Calculated properties

r2SCAN+rVV10 gives defect chalcopyrite ZnGa₂Te₄ (I4̄) (at 300 kelvin) a lattice thermal conductivity of 5.6 W/(m K), a lattice thermal conductivity κ_pure of isotopically pure material of 5.7 W/(m K), a lattice thermal conductivity of a polycrystal with 100 nm grains of 3.0 W/(m K), a lattice heat diffusivity of 4.2 mm²/s, a ρc_v of 1.33 MJ/(m³ K) and a heat-capacity-weighted phonon–phonon linewidth in per cent of frequency of 0.81.